First-principles data

1. cubic SnH₂F₂ in Im3̄m, No. 229: r2SCAN+rVV10 volume 20.4 Å3/atom